DFT results

[r2SCAN] Al12 Ca1 Ni6 [R3̄m, #166]: calculated band gap = 0.00 eV
[r2SCAN] MnCoAs [P-62m]: bulk modulus = 134 GPa
[r2SCAN+rVV10] I-42m Ag2ZnSnS4(001) on F-43m GaP(100): work of separation = 1.39 J/m², shortest distance across = 2.39 Å, interface dipole = -0.831 eV
[r2SCAN] Ba3CeRe2N8 [P-3m1]: electrons per atom (filled shells, Ba 5p) = 5.9, band centre from the valence band top (filled shells, Ba 5p) = -11.78 eV, electrons per atom (filled shells, Ce 5d) = 1.7, band centre from the valence band top (filled shells, Ce 5d) = -2.92 eV, electrons per atom (filled shells, Ce 4f) = 1.0, band centre from the valence band top (filled shells, Ce 4f) = -1.33 eV
[r2SCAN+rVV10] Bi1 Pu2 S6 Tl3 [C2/m, #12]: magnetic moment = 0.00 μB/atom
[PET-OMAD-S (machine-learned potential)] Cl6 Cs1 Mg1 Rh1 [P312, #149]: volume = 29.0 Å³/atom
[HSE06] Co1 Cs1 Ho1 Se3 [Cmcm, #63] (remark: 4f levels left out): calculated least direct gap = 2.30 eV
[BEEF-vdW] As1 N3 Nb2 Ta2 [Pmm2, #25], +0.8% isotropic strain within the (001) plane: energy relative to the unstrained cell = 2.521 meV/atom, mean in-plane stress, positive in tension = 4.170 GPa
[r2SCAN] In1 La5 Rh2 [I4/mcm, #140]: nearest neighbours (La–Rh) = 2.97 Å, nearest neighbours (La–In) = 3.47 Å
[GAM] Al3 Ru1 Ti1 W1 [Amm2, #38]: formation energy = -0.33 eV/atom
[r2SCAN+U] Ac1 Ni1 O6 Pu1 [P312, #149]: sizes of spin moments (with spin-orbit coupling, Ni) = 1.67 μB, sizes of spin moments (with spin-orbit coupling, Pu) = 1.07 μB
[r2SCAN] Ca3 Ge5 Lu2 [Cmcm, #63]: volume = 22.9 Å³/atom
[r2SCAN] Au1 Ba1 Ga1 In2 [Imm2, #44]: elastic constant (C11) = 90.8 GPa, elastic constant (C12) = 26.7 GPa, elastic constant (C13) = 41.2 GPa, elastic constant (C22) = 80.4 GPa, elastic constant (C23) = 49.8 GPa, elastic constant (C33) = 80.3 GPa
[r2SCAN] MgTiCu4Al2 [P4/mmm]: field gradient's asymmetry (Cu) = 0.51, quadrupole coupling size (Cu) = 7.14 MHz, highest NQR line (Cu) = 3.72 MHz
[HSE06] C₂H₆Cl₃O₂Ta [P1̄, #2]: calculated least direct gap = 4.49 eV, calculated band gap with spin-orbit coupling = 4.40 eV, calculated least direct gap with spin-orbit coupling = 4.46 eV
[r2SCAN] Ge3 O1 Ti5 [P6₃/mcm, #193]: mean on site force constant (Ti) = 177 N/m, mean on site force constant (Ge) = 183 N/m, mean on site force constant (O) = 129 N/m